First-principles data

## NbW₃ (Immm)
optB86b-vdW results
cell volume (Z = 2): 130.2 Å³

## AlAs₃In₅Sb₃ (P3m1)
revPBE0 results
cell volume (Z = 1): 371.8 Å³

## MnNiP (P6̄2m)
r2SCAN meta-GGA results
cell volume: 106.0 Å³
number of formula units Z: 3

## AuEuGe (P6̄m2)
r2SCAN meta-GGA results
cell volume (Z = 1): 69.12 Å³

## NbNi₄Ru₂Si₁₀W (C2)
SevenNet-0 (machine-learned potential) results
cell volume (Z = 2): 517.3 Å³

## Cu2ScCrO4 (P-3m1)
r2SCAN+U results
cell volume (Z = 1): 94.72 Å³
volume per atom: 11.84 Å³

## BaO₁₂Sr₃Zr₄ (P4̄2m)
HSE06 hybrid DFT results
cell volume: 282.0 Å³
number of formula units Z: 1

## Al₄Ir₂Mn (R3̄m)
DFT-LDA results
cell volume (hexagonal axes): 300.7 Å³
number of atoms in the cell: 21
volume per atom: 14.32 Å³